Calculations on Ir2Ga2Al [I4/mmm] with r2SCAN meta-GGA yield a volume of the conventional unit cell of 140.7 Å³ and a number of atoms in the cell of 10.

Calculations on CdSiF6 [R-3] with DFT (PBEsol) yield a volume of the conventional unit cell (hexagonal axes, 24 atoms) of 304.7 Å³.

With r2SCAN meta-GGA, we obtain for ScMnCu4 [F-43m] a volume of the conventional unit cell of 331.7 Å³ and a number of atoms in the cell of 24.

Calculations on HfWVN3 [Imm2] with PET-OMat-S (machine-learned potential) yield a volume of the conventional unit cell of 128.8 Å³ and a number of atoms in the cell of 12.

Calculations on Ge2AsSe2 [R-3m] with r2SCAN+rVV10 yield a volume of the conventional unit cell (hexagonal axes) of 699.6 Å³ and a number of formula units Z of 6.

With DFT (PBEsol), we obtain for VMnAg5 [Cm] (remark: not the ground state) a volume of the conventional unit cell (Z = 2) of 224.9 Å³.

Calculations on CdHg3S4 [Pc] with PET-OMAD-S (machine-learned potential) yield a volume of the conventional unit cell of 402.7 Å³, a number of formula units Z of 2 and a volume per atom of 25.17 Å³.

With DFT (PBEsol), we obtain for TiNi6Si4 [P-6m2] a volume of the conventional unit cell (Z = 1) of 128.3 Å³ and a volume per atom of 11.66 Å³.

Calculations on Ru2CuAg [Pmmm] with PET-OMAD-S (machine-learned potential) yield a volume of the conventional unit cell (4 atoms) of 55.42 Å³.

With DFT (PBEsol), we obtain for ordered ZnS0.8Te0.2 [I-4m2] a volume of the conventional unit cell (20 atoms) of 416.6 Å³.

With DFT (PBEsol), we obtain for Ir3Te4 [R-3m] a volume of the conventional unit cell (hexagonal axes, Z = 3) of 478.5 Å³ and a volume per atom of 22.79 Å³.

With PET-OMAD-S (machine-learned potential), we obtain for AuInS2 [R-3m] a volume of the conventional unit cell (hexagonal axes, Z = 3) of 280.8 Å³.

Calculations on Rb2FeBr5 [I4mm] with r2SCAN+rVV10 yield a volume of the conventional unit cell of 556.5 Å³ and a number of formula units Z of 2.

With DFT-LDA, we obtain for trigonal Te [P3221] a volume of the conventional unit cell of 96.42 Å³ and a number of atoms in the cell of 3.

Calculations on YNi2Ge2 [I4/mmm] with r2SCAN meta-GGA yield a volume of the conventional unit cell of 159.0 Å³ and a number of atoms in the cell of 10.

Calculations on CePt [Cmcm] with r2SCAN meta-GGA yield a volume of the conventional unit cell (Z = 4) of 192.9 Å³.

Calculations on Fe3Co4Ga [P4/mmm] with DFT (PBEsol) yield a volume of the conventional unit cell (Z = 1) of 88.96 Å³.

With r2SCAN meta-GGA, we obtain for TiMo2In2C2 [P63/mmc] a volume of the conventional unit cell of 202.3 Å³, a number of formula units Z of 2 and a volume per atom of 14.45 Å³.

With r2SCAN meta-GGA, we obtain for Ag2HgGeSe2S2 [Pc] a volume of the conventional unit cell (Z = 2) of 395.5 Å³.

With r2SCAN+rVV10+SOC, we obtain for LaRhSi3 [I4mm] a volume of the conventional unit cell (10 atoms) of 178.6 Å³.

With r2SCAN meta-GGA, we obtain for V2Rh3Zn [P4/mmm] a volume of the conventional unit cell of 81.06 Å³ and a number of atoms in the cell of 6.

Calculations on EuIr2 [P63/mmc] with r2SCAN meta-GGA yield a volume of the conventional unit cell (12 atoms) of 220.3 Å³.

Calculations on U2Ir2Ga [P4/mbm] with DFT (PBEsol) yield a volume of the conventional unit cell of 191.1 Å³ and a number of atoms in the cell of 10.

Calculations on RuGa [Pnma] with PET-OMAD-S (machine-learned potential) yield a volume of the conventional unit cell (Z = 4) of 115.3 Å³.

With vdW-DF, we obtain for Co2Ni2GeSi3 [Pm] a volume of the conventional unit cell of 104.8 Å³, a number of formula units Z of 1 and a volume per atom of 13.10 Å³.

With HSE06 hybrid DFT, we obtain for CuInSiTe3Se [P1] a volume of the conventional unit cell (7 atoms) of 204.6 Å³.

Calculations on 2H-MoTe2 [P63/mmc] with rev-vdW-DF2 yield a volume of the conventional unit cell of 152.1 Å³ and a number of atoms in the cell of 6.

Calculations on ScGeSbO6 [P-31c] with r2SCAN meta-GGA yield a volume of the conventional unit cell of 199.4 Å³ and a number of formula units Z of 2.

Calculations on ZnO with DFT (PBEsol) yield a volume of the conventional unit cell of 47.16 Å³ and a number of atoms in the cell of 4.

With r2SCAN+D4, we obtain for AgGaTe2 [R-3m] a volume of the conventional unit cell (hexagonal axes) of 292.7 Å³, a number of formula units Z of 3 and a volume per atom of 24.39 Å³.

Calculations on KThO(AsO4) [C2/c] with r2SCAN meta-GGA yield a volume of the conventional unit cell of 557.8 Å³ and a number of atoms in the cell of 32.

With HSE06 hybrid DFT, we obtain for HfAg [Pmma] a volume of the conventional unit cell (Z = 2) of 78.38 Å³.